compound, symmetry, theory, remark, Pugh's ductility index (B/G), longitudinal wave speed cL [km s⁻¹], transverse speed of sound [km s⁻¹], mean sound speed [km s⁻¹], characteristic Debye temperature Θ [K], "κL,min [W m-1 K-1]"
SrMn(SeO₃)₂, P2₁/c, r²SCAN+U, -, 1.87, 3.82, 2.14, 2.38, 281, 0.71
Ba₂Fe₂Si₂C, C2/m, DFT (r2SCAN), "metallic, and in good metals electrons carry most of the heat", 1.54, 4.08, 2.41, 2.67, 285, 0.64
ZrP₂Se₆, R3, r²SCAN+rVV10, -, 1.42, 2.84, 1.71, 1.90, 188, 0.39
NiIrO₄, P2/c, r²SCAN+U, -, 1.88, 5.87, 3.28, 3.65, 499, 1.5
Ca₆RhTe₂, P6̄2m, r²SCAN+rVV10, "metallic, and in good metals electrons carry most of the heat", 1.62, 4.23, 2.47, 2.74, 263, 0.53
SrPtGa, P213, DFT (r2SCAN), "metallic, and in good metals electrons carry most of the heat", 4.94, 3.24, 1.29, 1.47, 149, 0.38
BaScSe₂F, P4/mmm, DFT (r2SCAN), -, 1.58, 4.95, 2.90, 3.21, 332, 0.72
SrPt₂In, R3̄m, DFT (r2SCAN), "metallic, and in good metals electrons carry most of the heat", 2.17, 3.21, 1.72, 1.92, 198, 0.44